{"formula": "Ca2SrBaAs2O", "sg": "I4mm", "xc": "MS2", "hole mass (harmonic mean over directions) [m_e]": 0.315}
{"formula": "ordered Mg0.5Hg0.5Te", "sg": "I-42d", "case": "pressurized to 2 GPa", "xc": "DFT-PBEsol", "remark": "doubtful", "mean electronic relative permittivity": 8.741, "long-wavelength refractive index (mean over directions)": 2.957}
{"formula": "ordered Ta0.5Nb0.5O2", "sg": "I41", "xc": "DFT-r2SCAN", "density [g/cm³]": 8.00, "energy above competing phases [meV/atom]": 47, "cohesive energy [eV/atom]": 7.13}
{"formula": "BaP2F12", "sg": "P-4m2", "xc": "DFT-r2SCAN", "remark": "signs depend on the cell's orientation", "second-harmonic coefficient (d31) [pm/V]": -0.38}
{"formula": "Y7GdO12", "sg": "I212121", "case": "T = 300 K", "xc": "DFT-r2SCAN", "lattice thermal conductivity (a) [W/(m K)]": 11, "lattice thermal conductivity (b) [W/(m K)]": 10, "lattice thermal conductivity (c) [W/(m K)]": 11}
{"formula": "Se2F", "sg": "P1", "xc": "r2SCAN+rVV10", "mean Bader basin volume (Se) [Å³]": 23.3, "mean Bader basin volume (F) [Å³]": 14.6}
{"formula": "(01-1)-oriented LaNbO6Te surface", "sg": "P-1", "xc": "DFT-r2SCAN", "surface energy [J/m²]": 0.72}
{"formula": "UCs2O2Br4", "sg": "P21/c", "case": "T = 300 K", "xc": "r2SCAN+rVV10", "lattice thermal conductivity within one 100 nm grain (b) [W/(m K)]": 0.26, "lattice thermal conductivity within one 100 nm grain (c) [W/(m K)]": 0.29}
{"formula": "CaAsP2", "sg": "P-1", "xc": "the study of doping limits (r2SCAN, against HSE06's band edges)", "n-type doping limit below the conduction-band bottom [eV]": -0.60, "p-type doping limit above the valence-band top [eV]": -1.08, "lower doping limit [eV]": -1.08}
{"formula": "SrGeF6", "sg": "Fm-3m", "xc": "SevenNet-0 (machine-learned potential)", "lowest optical phonon at the zone centre (negative if imaginary) [cm⁻¹]": -40.28}
{"formula": "Zn5Ag5La2", "sg": "Pmmm", "xc": "DFT-r2SCAN", "electrons per atom (filled shells, Zn 3d)": 10, "band centre from the Fermi level (filled shells, Zn 3d) [eV]": -7.55}
{"formula": "Ti(SO4)2·2H2O", "sg": "P21/c", "xc": "r2SCAN+rVV10", "field gradient Vzz (Ti) [×10²¹ V/m²]": 1.95, "field gradient's asymmetry (Ti)": 0.13, "quadrupole coupling size (Ti) [MHz]": 11.6, "highest NQR line (Ti) [MHz]": 2.49, "field gradient Vzz (S) [×10²¹ V/m²]": -4.80, "field gradient's asymmetry (S)": 0.57}